Calculated properties

compound	space group	system	method	remark	result
CsScS2O8	P-3m1	-	r2SCAN+D3(BJ)-ATM	doubtful	electron effective mass 1.32 electron masses
tetragonal Ru2BaSb2	I4/mmm	121Sb Mössbauer spectroscopy	r2SCAN+rVV10	-	isomer shift against InSb (Sb) 1.44 mm/s; quadrupole coupling (Sb) -4.53 mm/s; field gradient Vzz (Sb) 10.3 ×10²¹ V/m²; field gradient's asymmetry (Sb) 0.00
trigonal AlFeNaH6	P312	-	HSE06 with spin-orbit coupling	-	spin splitting at the conduction edge in HSE06 39 meV; band gap with spin-orbit coupling in HSE06 3.43 eV; spin splitting at the valence edge in HSE06 106 meV; excess of the least direct gap over the band gap with spin-orbit coupling in HSE06 0.00 eV; valley splitting of the valence edge in HSE06 106 meV
Nb3Co4Ga2	P-3m1	-	r²SCAN	-	reflectance (450 nm) 60 %; reflectance (550 nm) 56 %; reflectance (633 nm) 56 %; reflectance (650 nm) 55 %